Simulation summary

Q: What does HISS give for Ti3Zn in Pm-3n, cubic?
A: The bulk modulus is 128 GPa.

Task: estimate the r2SCAN result for Ag2Zn(CO3)2 in R-3, rhombohedral.
Answer: calculated least direct gap 2.21 eV

Task: estimate the LDA result for LaPtO in Cmcm, orthorhombic.
Answer: density 10.40 g/cm³, energy above competing phases 305 meV/atom and states at Fermi level 0.13 per eV per atom

Task: estimate the HSE06 result for K12Hg2BiTe5 in R-3m, rhombohedral.
Answer: calculated band gap 1.76 eV

Task: estimate the r2SCAN result for LaAu2Al in R-3m.
Answer: plasma frequency 5.34 eV, rms Fermi velocity 5.98 ×10⁵ m/s, resistivity times mean free path 11.6 ×10⁻¹⁶ Ω m², lowest plasma frequency 3.52 eV, highest plasma frequency 6.05 eV and resistivity times mean free path along best axis 9.22 ×10⁻¹⁶ Ω m²

Task: estimate the r2SCAN result for CaCd3F8 in Pm-3m, cubic.
Answer: electrons per atom (filled shells, Cd 4d) 10, band centre from the valence band top (filled shells, Cd 4d) -4.63 eV, electrons per atom (filled shells, F 2p) 5.8 and band centre from the valence band top (filled shells, F 2p) -1.59 eV

Q: What does G0W0@PBEsol give for FeCo4Al3 in Im-3m, cubic?
A: The lifetime of electrons at 2 eV by G0W0 from PBEsol is 3.9 fs, the inelastic mean free path of electrons at 2 eV by G0W0 from PBEsol is 2.7 nm, the inelastic mean free path of electrons at 5 eV by G0W0 from PBEsol is 1.3 nm, the lifetime of holes at 2 eV by G0W0 from PBEsol is 3.4 fs, the inelastic mean free path of holes at 2 eV by G0W0 from PBEsol is 0.4 nm and the ratio of majority to minority electrons' paths at 2 eV by G0W0 from PBEsol is 3.5.

Task: estimate the r2SCAN result for NaAgGa2Te4 in I-4, tetragonal (remark: doubtful: the cell and its end members may not have kept one structure).
Answer: energy of mixing from AgGaTe2 and NaGaTe2 in the I-42d structure 22.59 meV/atom